First-principles data

ScTe2 [C2/m, #12] by r2SCAN+rVV10 → average volume per atom 26.5 Å³ per atom
Ag3Y3TeS8 [R-3m, #166] by r2SCAN + spin-orbit coupling → undoped conductivity σ along lattice vector a divided by scattering time τ at 900 K 0.00079 ×10¹⁸ per Ω m s, σc/τ (undoped, 900 K) 0.00051 ×10¹⁸ per Ω m s